- RhCu8(110) slab (I4/mmm): r²SCAN E_vac − EF 4.56 eV
- P2WO8 (P-3m1), nanosheet, layer count 1: TASK surface electron affinity 8.03 eV
- Ba2AlGeP (P21/m): r2SCAN+rVV10 G-modulus 16.6 GPa, Young's modulus (Y) 42.7 GPa, ν 0.28, D_calc 4.16 g cm⁻³, bulk modulus of elasticity 31.8 GPa, universal anisotropy index A^U 1.2
- CsAuS (Cmcm), electrons: r2SCAN + SOC thermopower at 300 K for a doping level of 1e+18 cm⁻³ -453 uV/K, thermopower at 300 K for a doping level of 1e+19 cm⁻³ -258 uV/K, thermopower at 300 K for a doping level of 1e+20 cm⁻³ -89 uV/K, thermopower at 300 K for a doping level of 1e+21 cm⁻³ -37 uV/K